Simulation summary

* SrCoGe<sub>2</sub>O<sub>6</sub> in C2/c: r2SCAN+U energy offset ΔE to the next same-spin valence band 0.00 eV
* LaCrSbO<sub>6</sub> in Cc: r2SCAN+U energy offset ΔE to the next same-spin valence band 0.00 eV
* Na<sub>2</sub>CuF<sub>6</sub> in P2<sub>1</sub>/c: r2SCAN energy offset ΔE to the next same-spin valence band 0.67 eV
* KCeCu<sub>2</sub>Cl<sub>8</sub> in P-1: r2SCAN+U energy offset ΔE to the next same-spin valence band 0.30 eV
* RbWCl<sub>6</sub> in C2/c: r2SCAN+U+rVV10 energy offset ΔE to the next same-spin valence band 0.83 eV
* MoSeCl3 in C2/c: r2SCAN+U+rVV10 energy offset ΔE to the next same-spin valence band 0.00 eV
* Co<sub>2</sub>ZrGe<sub>4</sub>O<sub>12</sub> in P4/nbm: r2SCAN+U energy offset ΔE to the next same-spin valence band 0.08 eV
* Na<sub>4</sub>RhPu<sub>3</sub>S<sub>8</sub> in R-3m: r2SCAN energy offset ΔE to the next same-spin valence band 0.00 eV, energy spacing ΔE between the α- and β-spin valence-band tops 0.96 eV
* perovskite potassium vanadium trifluoride: r2SCAN+U energy offset ΔE to the next same-spin valence band 0.00 eV
* Li<sub>5</sub>NpSe<sub>5</sub> in C2/m: r2SCAN energy offset ΔE to the next same-spin valence band 0.02 eV
* brannerite-type copper metavanadate in C2/m: r2SCAN energy offset ΔE to the next same-spin valence band 0.32 eV
* FrNiAsO<sub>4</sub> in R-3: r2SCAN+U energy offset ΔE to the next same-spin valence band 0.00 eV
* CrTa<sub>2</sub>O<sub>5</sub>N in P2<sub>1</sub>: r2SCAN+U energy offset ΔE to the next same-spin valence band 0.56 eV
* NaScPuCl<sub>6</sub> in P-31c: r2SCAN+rVV10 energy offset ΔE to the next same-spin valence band 0.00 eV
* RuP<sub>3</sub>O<sub>9</sub> in C2/c: r2SCAN energy offset ΔE to the next same-spin valence band 0.00 eV
* AcScNpO<sub>6</sub> in P-31c: r2SCAN energy offset ΔE to the next same-spin valence band 0.00 eV, energy spacing ΔE between the α- and β-spin valence-band tops 0.67 eV